Computed values

We ran r2SCAN with HSE06 band edges on Cl on O's site in La2O2(O2) (C2/m) (site 4i at 0.43 0 0.57) and found that its zero-phonon energy for electron capture at a centre of charge 0 is 3.52 eV, its relaxation energy E_rel (electron capture, initial charge 0) is 1.29 eV, its ⟨ħω⟩ (e⁻ capture, initial q = 0) is 55 meV, its Huang–Rhys factor (lower bound) for electron capture in the 0 charge state is 23.5, its classical energy barrier to non-radiative electron capture by the defect in charge state 0 is 0.96 eV and its PL band maximum ħω_max for radiative capture of a CBM electron in charge state 0 is 2.23 eV.
When the Nb_Zr defect in cubic zirconium oxysulfide is calculated with r2SCAN with HSE06 band edges, the 0–0 transition energy for hole capture starting from charge state 0 is 2.22 eV, the Franck–Condon shift for hole capture at charge 0 is 0.48 eV, the ⟨ħω⟩ (h⁺ capture, initial q = 0) is 60 meV, the S (Huang–Rhys, lower bound) for h⁺ capture at q = 0 is 8.0, the classical energy barrier for hole capture by multiphonon emission at charge 0 is 1.57 eV and the vertical emission energy for radiative hole capture by the 0 state is 1.74 eV.
When the V_Ca defect in ordered Sr0.75Ca0.25O (Cmmm) is calculated with r2SCAN with HSE06 band edges, the zero-phonon energy for electron capture at a centre of charge -1 is 3.36 eV, the relaxation energy E_rel (electron capture, initial charge -1) is 0.73 eV, the ⟨ħω⟩ (e⁻ capture, initial q = -1) is 42 meV, the Huang–Rhys factor (lower bound) for electron capture in the -1 charge state is 17.2, the classical energy barrier to non-radiative electron capture by the defect in charge state -1 is 2.38 eV and the PL band maximum ħω_max for radiative capture of a CBM electron in charge state -1 is 2.63 eV.
When the V_Mg defect in corundum-type Mg4Ta2O9 (site 4d at 1/3 2/3 0.02) is calculated with r2SCAN with HSE06 band edges, the zero-phonon energy for electron capture at a centre of charge -1 is 4.33 eV, the relaxation energy E_rel (electron capture, initial charge -1) is 1.41 eV, the ⟨ħω⟩ (e⁻ capture, initial q = -1) is 59 meV, the Huang–Rhys factor (lower bound) for electron capture in the -1 charge state is 23.8, the classical energy barrier to non-radiative electron capture by the defect in charge state -1 is 1.52 eV and the PL band maximum ħω_max for radiative capture of a CBM electron in charge state -1 is 2.92 eV.
When the O_i defect in wolframite-type scandium niobate (P2/c) is calculated with HSE06, the zero-phonon energy for electron capture at a centre of charge +1 is 3.95 eV, the relaxation energy E_rel (electron capture, initial charge +1) is 1.73 eV, the PL band maximum ħω_max for radiative capture of a CBM electron in charge state +1 is 2.22 eV and the luminescence band width at 300 K for capture of an electron by the defect with charge +1 is 0.89 eV.
We ran r2SCAN+rVV10 with HSE06 band edges on In on As's site in Ca3In2As4 (Pnnm) (site 4g at 0.23 0.83 0) and found that its 0–0 transition energy for hole capture starting from charge state -1 is 0.46 eV, its Franck–Condon shift for hole capture at charge -1 is 0.16 eV, its ⟨ħω⟩ (h⁺ capture, initial q = -1) is 20 meV, its S (Huang–Rhys, lower bound) for h⁺ capture at q = -1 is 8.0, its classical energy barrier for hole capture by multiphonon emission at charge -1 is 0.14 eV and its vertical emission energy for radiative hole capture by the -1 state is 0.30 eV.
We ran r2SCAN with HSE06 band edges on the H_i defect in RbBiCr4O14 (P2_1/c) and found that its 0–0 transition energy for hole capture starting from charge state 0 is 2.16 eV, its Franck–Condon shift for hole capture at charge 0 is 1.22 eV, its vertical emission energy for radiative hole capture by the 0 state is 0.94 eV and its 300 K emission peak width (FWHM) for capture of a VBM hole by the 0 charge state is 0.75 eV.
When the C_As defect in lanthanum diarsenide (LaAs2) (P2_1/c) (site 4e at 0.28 0.62 0.45) is calculated with r2SCAN+rVV10 with HSE06 band edges, the 0–0 transition energy for hole capture starting from charge state -1 is 0.22 eV, the Franck–Condon shift for hole capture at charge -1 is 0.14 eV, the ⟨ħω⟩ (h⁺ capture, initial q = -1) is 18 meV, the S (Huang–Rhys, lower bound) for h⁺ capture at q = -1 is 7.8 and the classical energy barrier for hole capture by multiphonon emission at charge -1 is 0.01 eV.